Simulation summary

DFT-r2SCAN predicts that dilute-limit Au incorporation in orthorhombic Nb₂N₃ (Pnma) has an enthalpy of dissolution per Au atom of 4.73 eV, a heat of solution of gold at its solubility limit of 4.73 eV and an Au solute misfit volume ΔV of 15.4 Å³.